When MgSiF6 (R-3) (for T = 300 K) is calculated with r2SCAN meta-GGA, the phonon frequency below which 50% of the heat is carried is 84 cm^-1 and the phonon frequency below which 90% of the heat is carried is 259 cm^-1. When Mg2ZnSe2S (Cmc2_1) (for T = 600 K) is calculated with r2SCAN meta-GGA, the cubic anharmonic force as a percentage of the harmonic force at classical thermal displacements is 30, the Γ_4ph as a percentage of Γ_total for heat-carrying phonons is 21 and the Wigner coherence term as a percentage of total κL is 4. We ran MACE-MPA-0 (machine-learned potential) on CoSi (Pnma) (-2.4% (001) biaxial strain) and found that its E_strain is 13.19 meV atom⁻¹ and its mean in-plane normal stress in the tension-positive convention is -7.892 GPa. We ran DD-r2SCANH on AlPO4 (Cmcm) and found that its calculated band gap Eg is 9.62 eV. As measured, AlPO4 (phase not stated) has an optical gap of 8.1 eV. When hole-type charge carriers in Ag2MgSiSe4 (I-42m) is calculated with HSE06 + spin-orbit coupling, the thermopower S with 1e+18 carriers/cm³ at 600 K is 698 μV/K, the thermopower S with 1e+19 carriers/cm³ at 600 K is 500 μV/K, the thermopower S with 1e+20 carriers/cm³ at 600 K is 305 μV/K and the thermopower S with 1e+21 carriers/cm³ at 600 K is 128 μV/K. We ran r2SCAN+rVV10 on C12H13N3O3 (P-1) and found that its hole eff. mass (a direction) is 2.3 m_0 and its effective hole mass along a direction tilted 9° from the normal to the a–b plane is 33 m_0. When RhPt6Cu5 (Immm) is calculated with r2SCAN meta-GGA, the ρλ figure of merit along the worst transport axis is 15.1 ×10⁻¹⁶ Ω m². We ran r2SCAN meta-GGA on CoNiIr2 (C2/m) and found that its saturation magnetic polarisation Js is 0.85 T and its spin polarization at EF is -17 %. When Cu2InGaS4 (I-4) is calculated with r2SCAN meta-GGA (remark: doubtful: two programs disagree under PBEsol), the average distance d_avg from Ga to the 4 nearest atoms is 2.302 angstrom. We ran PET-MAD-S 1.6+D3(BJ) (machine-learned potential) on ordered InTe0.5Se0.5 (P6_3mc) and found that its lowest zone-centre optic mode frequency (negative when imaginary) is 16.68 cm^-1. When BaCo(SeO4)2 (R-3) is calculated with HSE06 hybrid DFT, the highest Co on-site moment magnitude within atom-centered spheres is 2.66 μB. When a configurationally random alloy of Sr0.114Ba0.886O2 (I4/mmm) is calculated with r2SCAN meta-GGA, the mixing enthalpy ΔH_mix is 4.8 meV atom⁻¹, the Ω (regular solution model) is 0.141 eV per shared site, the ρ_calc is 5.55 g/cm3 and the V/V_Vegard − 1 is 0.4 %. We ran r2SCAN+rVV10 on MnTa4C2S4 (R-3m) (remark: the magnetic order is undecided) and found that its maximum on-site magnetic moment is 3.88 μB, its saturation magnetic polarisation Js is 0.00 T, its abs((N_↑ − N_↓)/(N_↑ + N_↓)) at EF is 0.00 % and its FM stabilisation energy against the most favourable competing order is -1 meV per magnetic atom. When Lu substituting for In in InBi (P4/nmm) (Lu doping level: 12.5%) is calculated with HSE12s, the DOS within ~0.4 eV of EF is 0.295 states/eV per atom. We ran DFT (PBEsol) on a neutral O vacancy in scheelite-type YVO4 (I41/a) (24-atom cell) and found that its cell spin magnetic moment is 2 μB and its largest atomic spin magnetic moment is 0.967 μB. When CsZn2Br5 (P21/m) is calculated with r2SCAN+rVV10, the energy offset between the first and second valence bands is 0.00 eV. We ran r2SCAN+rVV10 on tetragonal Ba4Sb2O (101) grown on trigonal CaMg2Bi2 (0001) and found that its work per unit area to separate the interface into two free surfaces is 0.91 J m⁻², its smallest cross-interface atomic separation is 1.90 angstrom and its dipole-induced potential shift at the interface is -1.68 eV. When Pd5Sn (R32) is calculated with rev-vdW-DF2, the E_f is -0.24 eV/atom. When Ag3FeV2O8 (C2/c) is calculated with r2SCAN+U, the Pugh's ratio B/G is 4.28, the longitudinal wave speed cL is 4.67 km s⁻¹, the transverse sound velocity is 1.97 km s⁻¹, the mean sound velocity vm is 2.23 km s⁻¹, the ΘD is 283 K and the theoretical minimum κL is 0.87 W m⁻¹ K⁻¹. We ran r2SCAN meta-GGA on Na2ReN3 (Cmc2_1) and found that its average volume per atom is 15.9 Å³ per atom. When ordered Mg0.4Zn0.6S (R3m) (+3.38% shear, axes [1-100] and [11-20]) is calculated with DFT (PBEsol), the calculated min. direct gap is 2.206 eV. We ran r2SCAN+rVV10 on P6/mmm Li3N(10-10) on F-43m TiPtGe(100) and found that its work per unit area to separate the interface into two free surfaces is 1.96 J m⁻², its smallest cross-interface atomic separation is 1.84 angstrom and its dipole-induced potential shift at the interface is -2.88 eV. When SrNi4Ge6 (I-42m) is calculated with r2SCAN meta-GGA, the volume-normalized absorption cross section of a small nanosphere in water (400–700 nm) is 12 μm²/μm³ and the volume-normalized absorption cross section of a small nanosphere in water (700–1350 nm) is 5.4 μm²/μm³. We ran r2SCAN+U on CdUF6 (Fm-3m) and found that its Cd 4d PDOS per atom integrated over occupied states is 9.9, its centre of gravity of the occupied Cd 4d states with respect to the top of the valence band is -7.61 eV, its U 6d PDOS per atom integrated over occupied states is 1.1, its centre of gravity of the occupied U 6d states with respect to the top of the valence band is -5.42 eV, its U 5f PDOS per atom integrated over occupied states is 2.6 and its centre of gravity of the occupied U 5f states with respect to the top of the valence band is -1.20 eV.